First-principles data

## (11$\bar{2}$0) Cd$_{5}$S$_{2}$Se$_{3}$ surface [R3m, rhombohedral], 8.5 Å film
BLYP results
surface electron affinity (EA): 4.15 eV